Computed values

At the r²SCAN level, Sc2NiPt3 (Cmmm) shows a bulk modulus of 179 GPa.
At the PET-OMat-S (machine-learned potential) level, TbY2Si6 (R-3m, No. 166) (remark: not the ground state) shows a bulk modulus of 80 GPa.
According to r²SCAN, ScAg3Au (Cm, No. 8) has a bulk modulus of 112 GPa.
At the r²SCAN level, Zr2GaGe (P2_1/m, No. 11) shows a bulk modulus of 129 GPa.
At the r²SCAN level, LaGaAl (P-6m2, No. 187) shows a bulk modulus of 69 GPa.
At the r²SCAN level, monoclinic Cu2SiS3 shows a bulk modulus of 89 GPa.
At the r²SCAN level, La3C3Cl2 (P21/c) shows a bulk modulus of 54 GPa.
At the r²SCAN+rVV10 level, Y8SbAs3Te4 (R-3m) shows a bulk modulus of 72 GPa.